Simulation summary

TiTcO₄ (Pnc2, No. 30) by DFT-r2SCAN -> density 5.48 g/cm³, energy above competing phases 20 meV/atom, cohesive energy 6.19 eV/atom
Mg₂Pt₃O₈ (R3̄m, No. 166) by DFT-r2SCAN -> density 8.29 g/cm³, energy above competing phases 27 meV/atom, cohesive energy 4.67 eV/atom
SnWSe₅ (P1, No. 1) by r2SCAN+rVV10 -> density 5.90 g/cm³, energy above competing phases 114 meV/atom, cohesive energy 3.96 eV/atom
ordered ZrSb₀.₅P₀.₅ (P6₃/mmc, No. 194) by DFT-r2SCAN -> density 6.53 g/cm³, energy above competing phases -103 meV/atom, cohesive energy 5.62 eV/atom, states at Fermi level 0.25 per eV per atom
Cu₂TiO₃(SeO₃) (C2/c, No. 15) by r2SCAN+rVV10 -> density 4.71 g/cm³, energy above competing phases 36 meV/atom, cohesive energy 4.85 eV/atom
CuInXeBr₄ (R3c, No. 161) by r2SCAN+rVV10 -> density 4.27 g/cm³, energy above competing phases 54 meV/atom, cohesive energy 2.46 eV/atom
Sr₂LaFeO₆ (Fm3̄m, No. 225) by DFT-HSE06 (remark: not the ground state) -> density 5.497 g/cm³, mean distance to the nearest neighbour 2.106 Å, lattice constant a 8.258 Å, mean distance from Sr to its 12 nearest neighbours 2.928 Å
glassy Hf-Zr-Al-O (cation ratio Hf:Zr:Al = 59:24:17) by r2SCAN+rVV10 (remark: a learned potential made the glass) -> density 7.742 g/cm³, Young's modulus 163.626 GPa, mean coordination of the cations 6.241, mean bond length 2.077 Å, formation energy -3.640 eV/atom
SrCa₂In₂N₄ (Cm, No. 8) by DFT-r2SCAN -> density 4.87 g/cm³, energy above competing phases 98 meV/atom, cohesive energy 3.94 eV/atom, states at Fermi level 0.03 per eV per atom
glassy (Hf₀.₄₄Si₀.₃₅Ti₀.₂₁)O₂ by r2SCAN+rVV10 (remark: a learned potential made the glass) -> density 5.665 g/cm³, Young's modulus 102.762 GPa, mean coordination of the cations 5.312, mean bond length 1.938 Å, formation energy -3.333 eV/atom
glassy germanium-silicon-antimony-tellurium (24 at.% Ge, 16 at.% Si, 15 at.% Sb and 45 at.% Te) by r2SCAN+rVV10 (remark: a learned potential made the glass) -> density 5.11 g/cm³
NiGe(BO₃)₂ (R3̄, No. 148) by r2SCAN+U -> density 4.82 g/cm³, energy above competing phases -12 meV/atom
amorphous Al53Ti47 oxide by r2SCAN+rVV10 (remark: a learned potential made the glass) -> density 3.532 g/cm³, Young's modulus 137.392 GPa, mean coordination of the cations 5.090, mean bond length 1.879 Å, formation energy -3.253 eV/atom
glassy Ti-Nb-O (cation ratio Ti:Nb = 57:43) by r2SCAN+rVV10 (remark: a learned potential made the glass) -> density 4.16 g/cm³
glassy (Ti₀.₅₄Si₀.₄₆)O₂ by r2SCAN+rVV10 (remark: a learned potential made the glass) -> density 2.946 g/cm³, Young's modulus 72.918 GPa, mean coordination of the cations 4.630, mean bond length 1.779 Å, formation energy -3.106 eV/atom
Tl₂HgS₄ (Pnma, No. 62) by r2SCAN+rVV10 -> density 7.04 g/cm³, energy above competing phases 133 meV/atom, cohesive energy 2.67 eV/atom, states at Fermi level 0.06 per eV per atom
Ti₃AlB₄ (Pmmm, No. 47) by DFT-r2SCAN -> density 4.33 g/cm³, energy above competing phases 38 meV/atom, cohesive energy 6.20 eV/atom, states at Fermi level 0.35 per eV per atom
Sc₂SnS₅ (Imm2, No. 44) by DFT-r2SCAN -> density 3.31 g/cm³, cohesive energy 4.77 eV/atom
PbZrPI (R3m) by DFT-r2SCAN -> density 6.346 g/cm³, mean distance to the nearest neighbour 2.804 Å, lattice constant a 4.135 Å, lattice constant c 24.19 Å, mean distance from the Pb site to its 3 nearest neighbours 2.921 Å
Na₅WSbS₈ (I4̄, No. 82) by DFT-r2SCAN -> density 2.97 g/cm³, energy above competing phases 12 meV/atom, cohesive energy 3.58 eV/atom
amorphous Si36Al35Hf29 oxide by r2SCAN+rVV10 (remark: a learned potential made the glass) -> density 4.74 g/cm³
Be2SiO4 (I-4) by DFT-r2SCAN -> density 3.07 g/cm³, energy above competing phases 109 meV/atom, cohesive energy 6.28 eV/atom; vs expt.: Be2SiO4 (R-3): density 2.985 g/cm³
RbLiP2O6 (Fdd2) by DFT-r2SCAN -> density 2.89 g/cm³, energy above competing phases -4 meV/atom, cohesive energy 5.07 eV/atom
Hf₁₀Ga₃Sb₃ (P6̄2m, No. 189) by DFT-r2SCAN -> density 11.97 g/cm³, energy above competing phases 34 meV/atom, cohesive energy 5.54 eV/atom, states at Fermi level 0.44 per eV per atom
AlN (P4₂/mnm, No. 136) by DFT-r2SCAN -> density 3.14 g/cm³, energy above competing phases 33 meV/atom, cohesive energy 5.79 eV/atom; vs expt.: AlN (2H, P63mc): density 3.26 g/cm³; AlN (P63mc): cohesive energy 5.76 eV per atom (heats of formation)
Hg₅S₃SeTe (R3m, No. 160) by DFT-r2SCAN -> density 9.403 g/cm³, mean distance to the nearest neighbour 2.801 Å, lattice constant a 4.003 Å, lattice constant c 49.83 Å, mean distance from the Hg site to its 6 nearest neighbours 2.850 Å
VCo₂Ga (P4/mmm, No. 123), P4/mmm-type order, 33% pairs of dissimilar atoms by DFT-PBEsol -> density 8.537 g/cm³, mean distance to the nearest neighbour 2.455 Å
PdPtAgIn (F-43m) by DFT-r2SCAN (remark: elastically unstable) -> density 13 g/cm³
glassy Al/Ti-doped HfO₂ (17 cation % Al and 5 cation % Ti) by r2SCAN+rVV10 (remark: a learned potential made the glass) -> density 8.355 g/cm³, Young's modulus 146 GPa, mean coordination of the cations 6.07, mean bond length 2.062 Å, formation energy -3.62 eV/atom
MnNi5Ga4 (P4/mmm) by DFT-PBEsol -> density 8.804 g/cm³, mean distance to the nearest neighbour 2.480 Å, lattice constant a 2.896 Å, lattice constant c 14.11 Å, mean distance from the Ni site to its first shell of neighbours 2.575 Å
Er₂HfS₅ (C2/m, No. 12) by r2SCAN+rVV10 -> density 5.71 g/cm³, energy above competing phases 47 meV/atom
ScO₂ (C2/m, No. 12) by DFT-r2SCAN -> density 4.04 g/cm³, energy above competing phases 77 meV/atom, cohesive energy 6.38 eV/atom